| Compound | Space group | Theory | Highest phonon frequency [cm-1] |
|---|---|---|---|
| SrBi₂Ta₂O₉ (strontium bismuth tantalate) | #36 | r2SCAN+rVV10 | 952 |